DFT results

When Y2RuAu in P4/mmm, No. 123 is calculated with DFT (r2SCAN), the yttrium electric field gradient (Vzz) is -0.04 ×10²¹ V/m², the ruthenium electric field gradient (Vzz) is 5.43 ×10²¹ V/m², the Ru quadrupolar asymmetry parameter ηQ is 0.00, the magnitude of the Ru quadrupole coupling constant is 60.4 MHz and the highest Ru NQR frequency is 18.1 MHz.
When NbCo2Cu in P4/mmm is calculated with DFT (r2SCAN), the niobium electric field gradient (Vzz) is 1.49 ×10²¹ V/m², the Nb quadrupolar asymmetry parameter ηQ is 0.00, the magnitude of the Nb quadrupole coupling constant is 11.6 MHz, the highest Nb NQR frequency is 1.93 MHz, the cobalt electric field gradient (Vzz) is -2.71 ×10²¹ V/m² and the Co quadrupolar asymmetry parameter ηQ is 0.08.
We ran DFT (r2SCAN) on Sc3MgIr4 in R-3m, No. 166 and found that its magnesium electric field gradient (Vzz) is -0.03 ×10²¹ V/m².
We ran DFT (r2SCAN) on Cs2HgZn2H6 in P-1, No. 2 and found that its cesium electric field gradient (Vzz) is 0.94 ×10²¹ V/m², its Cs quadrupolar asymmetry parameter ηQ is 0.91, its magnitude of the Cs quadrupole coupling constant is 0.078 MHz, its highest Cs NQR frequency is 0.015 MHz, its zinc electric field gradient (Vzz) is 11.4 ×10²¹ V/m² and its Zn quadrupolar asymmetry parameter ηQ is 0.62.
When Ag2AtF·H2O in P21 is calculated with r²SCAN+rVV10, the oxygen electric field gradient (Vzz) is -9.47 ×10²¹ V/m², the O quadrupolar asymmetry parameter ηQ is 0.98, the magnitude of the O quadrupole coupling constant is 5.86 MHz, the highest O NQR frequency is 1.56 MHz, the astatine electric field gradient (Vzz) is -59.5 ×10²¹ V/m² and the At quadrupolar asymmetry parameter ηQ is 0.73.
We ran DFT (r2SCAN) on Ag2Si2O5 in Pbcn, No. 60 and found that its silver electric field gradient (Vzz) is -8.80 ×10²¹ V/m², its Ag quadrupolar asymmetry parameter ηQ is 0.55, its silicon electric field gradient (Vzz) is -2.35 ×10²¹ V/m² and its Si quadrupolar asymmetry parameter ηQ is 0.18.
We ran DFT (r2SCAN) on Sc2PdIn8 in P4/mmm and found that its scandium electric field gradient (Vzz) is -0.25 ×10²¹ V/m², its Sc quadrupolar asymmetry parameter ηQ is 0.00, its magnitude of the Sc quadrupole coupling constant is 1.32 MHz, its highest Sc NQR frequency is 0.284 MHz, its palladium electric field gradient (Vzz) is 0.68 ×10²¹ V/m² and its Pd quadrupolar asymmetry parameter ηQ is 0.00.
We ran DFT (r2SCAN) on BaNbRuAs2 in I-4m2 and found that its barium electric field gradient (Vzz) is -9.44 ×10²¹ V/m², its Ba quadrupolar asymmetry parameter ηQ is 0.00, its magnitude of the Ba quadrupole coupling constant is 53.9 MHz, its highest Ba NQR frequency is 26.9 MHz, its niobium electric field gradient (Vzz) is 7.93 ×10²¹ V/m² and its Nb quadrupolar asymmetry parameter ηQ is 0.00.
When K2Tl2MnO6 in C2/m, No. 12 is calculated with DFT (r2SCAN), the manganese electric field gradient (Vzz) is -0.40 ×10²¹ V/m², the Mn quadrupolar asymmetry parameter ηQ is 0.59, the magnitude of the Mn quadrupole coupling constant is 3.21 MHz and the highest Mn NQR frequency is 0.911 MHz.
When CaIrAl in Pbcm, No. 57 is calculated with DFT (r2SCAN), the calcium electric field gradient (Vzz) is -3.31 ×10²¹ V/m², the Ca quadrupolar asymmetry parameter ηQ is 0.75, the magnitude of the Ca quadrupole coupling constant is 3.27 MHz, the highest Ca NQR frequency is 0.658 MHz, the aluminum electric field gradient (Vzz) is -2.97 ×10²¹ V/m² and the Al quadrupolar asymmetry parameter ηQ is 0.75.
When CsAg2I2Br in P21/m is calculated with r²SCAN+rVV10, the bromine electric field gradient (Vzz) is 14.4 ×10²¹ V/m², the Br quadrupolar asymmetry parameter ηQ is 0.77, the magnitude of the Br quadrupole coupling constant is 108 MHz and the highest Br NQR frequency is 59.0 MHz.
When MoRhPt2 in Pmm2, No. 25 is calculated with DFT (r2SCAN), the molybdenum electric field gradient (Vzz) is 4.04 ×10²¹ V/m², the magnitude of the Mo quadrupole coupling constant is 2.15 MHz, the highest Mo NQR frequency is 0.594 MHz and the rhodium electric field gradient (Vzz) is 1.43 ×10²¹ V/m².
When C7H17Cl3NOTa in P-1, No. 2 is calculated with r²SCAN+rVV10, the nitrogen electric field gradient (Vzz) is 4.68 ×10²¹ V/m², the N quadrupolar asymmetry parameter ηQ is 0.64, the magnitude of the N quadrupole coupling constant is 2.31 MHz, the highest N NQR frequency is 2.11 MHz, the tantalum electric field gradient (Vzz) is -23.4 ×10²¹ V/m² and the Ta quadrupolar asymmetry parameter ηQ is 0.91.
We ran DFT (r2SCAN) on Hf2MnZn6 in P-3m1, No. 164 and found that its hafnium electric field gradient (Vzz) is 16.2 ×10²¹ V/m², its Hf quadrupolar asymmetry parameter ηQ is 0.01, its magnitude of the Hf quadrupole coupling constant is 1323 MHz, its highest Hf NQR frequency is 283 MHz, its manganese electric field gradient (Vzz) is 1.46 ×10²¹ V/m² and its Mn quadrupolar asymmetry parameter ηQ is 0.19.
We ran DFT (r2SCAN) on Sc2Pd4ZnSn in R-3m, No. 166 and found that its scandium electric field gradient (Vzz) is 0.13 ×10²¹ V/m², its Sc quadrupolar asymmetry parameter ηQ is 0.00, its magnitude of the Sc quadrupole coupling constant is 0.682 MHz, its highest Sc NQR frequency is 0.146 MHz, its zinc electric field gradient (Vzz) is -0.25 ×10²¹ V/m² and its Zn quadrupolar asymmetry parameter ηQ is 0.00.
When Pd3S in I-4, No. 82 is calculated with DFT (r2SCAN), the sulfur electric field gradient (Vzz) is -1.70 ×10²¹ V/m², the S quadrupolar asymmetry parameter ηQ is 0.86, the magnitude of the S quadrupole coupling constant is 2.85 MHz and the highest S NQR frequency is 1.59 MHz.